{"compound": "monoclinic HfO2", "system": "carbon–tin defect pair (C_{O}–Sn_{Hf})", "method": "DFT (r2SCAN)", "metastable (1-/2-) double acceptor level above the valence band [eV]": 2.30}
{"compound": "hexagonal La2O3", "space_group": "P-3m1", "system": "Ge on La's site", "method": "hybrid DFT (HSE06)", "metastable (1+/0) donor level above the valence band [eV]": 4.03, "metastable (1+/0) donor level below the conduction band [eV]": 1.27, "metastable (0/1-) acceptor level above the valence band [eV]": 2.75, "metastable (0/1-) acceptor level below the conduction band [eV]": 2.56, "metastable (1-/2-) double acceptor level above the valence band [eV]": 4.80, "metastable (1-/2-) double acceptor level below the conduction band [eV]": 0.51}
{"compound": "Si2N2O", "space_group": "Cmc21", "system": "C on N's site next to interstitial H", "method": "hybrid DFT (HSE06)", "remark": "C_N–H_i(-2) is lower with its parts further apart", "metastable (1-/2-) double acceptor level above the valence band [eV]": 4.05, "metastable (1-/2-) double acceptor level below the conduction band [eV]": 2.56}
{"compound": "wurtzite AlN", "system": "oxygen–nitrogen defect pair (O_{N}–N_{i})", "method": "hybrid DFT (HSE06)", "remark": "O_N–N_i(-2) has rearranged away from the named sites", "metastable (1-/2-) double acceptor level above the valence band [eV]": 2.70, "metastable (1-/2-) double acceptor level below the conduction band [eV]": 2.90}
{"compound": "HfSiO4", "space_group": "I41/amd", "system": "P on Si's site next to Ti on Hf's site", "method": "hybrid DFT (HSE06)", "remark": "P_Si–Ti_Hf(-5) may not be converged", "metastable (4-/5-) transition level above the valence band [eV]": 6.77, "metastable (4-/5-) transition level below the conduction band [eV]": 0.47}
{"compound": "β-Ga2O3", "system": "beryllium–carbon defect pair (Be_{Ga}–C_{O})", "method": "DFT (r2SCAN)", "metastable (4+/3+) transition level above the valence band [eV]": 0.44, "metastable (3+/2+) triple donor level above the valence band [eV]": 2.38, "metastable (2+/1+) double donor level above the valence band [eV]": 1.59, "metastable (1+/0) donor level above the valence band [eV]": 2.26, "metastable (0/1-) acceptor level above the valence band [eV]": 2.24}
{"compound": "cubic Sc2O3", "system": "silicon–silicon defect pair (Si_{Sc}–Si_{Sc})", "method": "DFT (r2SCAN)", "metastable (2+/1+) double donor level above the valence band [eV]": 4.07, "metastable (1+/0) donor level above the valence band [eV]": 4.18, "metastable (0/1-) acceptor level above the valence band [eV]": 4.47, "metastable (1-/2-) double acceptor level above the valence band [eV]": 4.42}
{"compound": "4H-SiC", "system": "sulfur–hydrogen defect pair (S_{C}–H_{i})", "method": "hybrid DFT (HSE06)", "remark": "S_C–H_i(+3) is lower with its parts further apart", "metastable (3+/2+) triple donor level above the valence band [eV]": 1.28, "metastable (3+/2+) triple donor level below the conduction band [eV]": 1.86}
{"compound": "sapphire (Al2O3)", "system": "chlorine–chlorine defect pair (Cl_{O}–Cl_{O})", "method": "DFT (r2SCAN)", "metastable (2+/1+) double donor level above the valence band [eV]": 6.39, "metastable (1+/0) donor level above the valence band [eV]": 6.29}
{"compound": "ZnTe", "space_group": "F-43m", "system": "Al on Zn's site next to Cl on Te's site", "method": "hybrid DFT (HSE06)", "remark": "the host may rearrange around Al_Zn–Cl_Te(0); Al_Zn–Cl_Te can rearrange into a lower defect", "metastable (1+/0) donor level above the valence band [eV]": 0.99, "metastable (1+/0) donor level below the conduction band [eV]": 1.24}
{"compound": "wurtzite GaN", "space_group": "P63mc", "system": "indium–fluorine defect pair (In_{Ga}–F_{i})", "method": "DFT (r2SCAN)", "remark": "In_Ga–F_i(+1) is lower with its parts further apart; In_Ga–F_i can rearrange into a lower defect; the host may rearrange around In_Ga–F_i(+1)", "metastable (1+/0) donor level above the valence band [eV]": -0.20}
{"compound": "bixbyite In2O3", "system": "carbon–hydrogen defect pair (C_{O}–H_{i})", "method": "DFT (r2SCAN)", "metastable (2+/1+) double donor level above the valence band [eV]": 1.45, "metastable (0/1-) acceptor level above the valence band [eV]": 1.62}
{"compound": "alpha-quartz GeO2", "space_group": "P3121", "system": "fluorine on the oxygen site", "method": "DFT (r2SCAN)", "metastable (1+/0) donor level above the valence band [eV]": 3.69, "metastable (0/1-) acceptor level above the valence band [eV]": 2.91}
{"compound": "alpha-quartz SiO2", "system": "oxygen divacancy (V_{O}–V_{O})", "method": "DFT (r2SCAN)", "remark": "v_O–v_O(+2) may not be converged", "metastable (3+/2+) triple donor level above the valence band [eV]": 0.46, "metastable (2+/1+) double donor level above the valence band [eV]": 2.64}
{"compound": "zinc-blende InP", "space_group": "F-43m", "system": "Mg on In's site next to a vacancy of In", "method": "hybrid DFT (HSE06)", "remark": "Mg_In–v_In can rearrange into a lower defect", "metastable (1-/2-) double acceptor level above the valence band [eV]": 0.92, "metastable (1-/2-) double acceptor level below the conduction band [eV]": 0.43, "metastable (2-/3-) triple acceptor level above the valence band [eV]": 0.90, "metastable (2-/3-) triple acceptor level below the conduction band [eV]": 0.45}